Computed values

formula	theory	result
Ta(110) (Im$\bar{3}$m) deposited on HfSe$_{2}$(0001) (P$\bar{3}$m1)	r2SCAN+rVV10	shortest distance across 2.62 Å; interface dipole -0.03 eV
TaN(100) (Fm$\bar{3}$m) deposited on HfO$_{2}$(101) (P4$_{2}$/nmc), lattice match 2	r2SCAN+rVV10	shortest distance across 2.04 Å; interface dipole -0.338 eV
Mo(110) (Im$\bar{3}$m) deposited on Bi$_{2}$Al$_{4}$O$_{9}$(001) (Pbam)	r2SCAN+rVV10	shortest distance across 2.10 Å; interface dipole 1.22 eV
Th(111) (Fm$\bar{3}$m) deposited on CaF$_{2}$(111) (Fm$\bar{3}$m)	r2SCAN+rVV10	shortest distance across 2.53 Å
TiN(100) (Fm$\bar{3}$m) deposited on TaRuSb(100) (F$\bar{4}$3m)	r2SCAN+rVV10	shortest distance across 1.97 Å; interface dipole -1.06 eV
Tb(0001) (P6$_{3}$/mmc) deposited on InSe(0001) (R3m)	r2SCAN+rVV10	shortest distance across 2.69 Å; interface dipole -1.76 eV
KSmS$_{2}$(10$\bar{1}$4) (R$\bar{3}$m) deposited on SiO$_{2}$(10$\bar{1}$0) (P3$_{2}$21)	r2SCAN+rVV10	shortest distance across 2.12 Å; interface dipole -1.94 eV
Pt(111) (Fm$\bar{3}$m) deposited on ThSiO$_{4}$(100) (I4$_{1}$/amd)	r2SCAN+rVV10	shortest distance across 2.06 Å; interface dipole 0.774 eV
Ti$_{2}$O(10$\bar{1}$0) (P$\bar{3}$m1) deposited on FeSi$_{2}$(201) (Cmce)	r2SCAN+rVV10	shortest distance across 2.32 Å; interface dipole -0.79 eV
Fm-3m HfB12(111) on P63/mmc BaAgP(0001)	r2SCAN+rVV10	shortest distance across 2.98 Å
YSb(100) (Fm$\bar{3}$m) deposited on Zn$_{2}$SnO$_{4}$(001) (Imma) [spinel (100)]	r2SCAN+rVV10	shortest distance across 2.15 Å; interface dipole 0.09 eV
HoMg(110) (Pm$\bar{3}$m) deposited on Cs$_{2}$O(0001) (R$\bar{3}$m)	r2SCAN+rVV10	shortest distance across 4.21 Å; interface dipole 2.26 eV